We ran DFT (r2SCAN) on CaAs2O6 [P63/mcm] (at 600 K) and found that its median free path (heat carriers) is 21 nm, its median speed (heat carriers) is 3.8 km/s and its median lifetime (heat carriers) is 5.3 ps.
We ran r2SCAN+U on CaNi(AsO4)(OH) [P212121] (at 300 K) and found that its median free path (heat carriers) is 24 nm, its median speed (heat carriers) is 3.3 km/s and its median lifetime (heat carriers) is 6.9 ps.
When Ga7S10 [R32] (at 300 K) is calculated with DFT (r2SCAN), the median free path (heat carriers) is 180 nm, the median speed (heat carriers) is 2.3 km/s and the median lifetime (heat carriers) is 62 ps.
We ran DFT (r2SCAN) on CeHf3O8 [P1] (at 300 K) and found that its median free path (heat carriers) is 27 nm, its median speed (heat carriers) is 2.8 km/s and its median lifetime (heat carriers) is 8.3 ps.
We ran DFT (r2SCAN) on BiGaSeO6 [P-31c] (at 300 K) and found that its median free path (heat carriers) is 17 nm, its median speed (heat carriers) is 2.4 km/s and its median lifetime (heat carriers) is 8.4 ps.
We ran r2SCAN+rVV10 on BaLa2S4 [Pnma] (at 300 K) and found that its median free path (heat carriers) is 26 nm, its median speed (heat carriers) is 2.2 km/s and its median lifetime (heat carriers) is 11 ps.
When NaNbO2F2 [P21/c] (at 300 K) is calculated with DFT (r2SCAN), the median free path (heat carriers) is 7.1 nm, the median speed (heat carriers) is 2.3 km/s and the median lifetime (heat carriers) is 3.1 ps.
When Bi4Te3S3 [R3m] (at 300 K) is calculated with r2SCAN+rVV10, the median free path (heat carriers) is 40 nm, the median speed (heat carriers) is 1.4 km/s and the median lifetime (heat carriers) is 28 ps.